r²SCAN run on Na2CuV2O4F6·2H2O [P21/c] finished: effective mass of holes in the b direction = 7.2 m0, a-axis hole mass mh,a = 20 m0
r²SCAN+rVV10 run on CaAg2SiTe4 [I-42m] finished: hole effective mass mh* in the (001) plane = 0.56 m0, m*h,∥c = 0.39 m0
r²SCAN+rVV10 run on Ba2MgBiAs [Cmc21] finished: a-axis hole mass mh,a = 0.19 m0, m*h,∥c = 1.2 m0, effective mass of holes in the b direction = 1.6 m0
r²SCAN+rVV10 run on C13H8CuN7S [P21/m] finished: a-axis hole mass mh,a = 0.62 m0, effective mass of holes along c* = 9.2 m0